{"formula": "rhombohedral Mg4HgTe5", "sg": "R3m, #160", "xc": "MACE-MPA-0 (machine-learned potential)", "unit-cell volume (hexagonal axes) [Å³]": 1049, "number of atoms in the cell": 30, "volume per atom [Å³]": 34.98}
{"formula": "2H delafossite AuAlO2", "xc": "SevenNet-l3i5 (machine-learned potential)", "unit-cell volume [Å³]": 92.24, "number of atoms in the cell": 8}
{"formula": "PdPtCu14", "sg": "Amm2", "xc": "DFT-r2SCAN", "unit-cell volume (Z = 2) [Å³]": 384.6}
{"formula": "CaMgSiCO6", "sg": "R3", "xc": "MACE-MPA-0 (machine-learned potential)", "unit-cell volume (hexagonal axes, 30 atoms) [Å³]": 360.3, "volume per atom [Å³]": 12.01}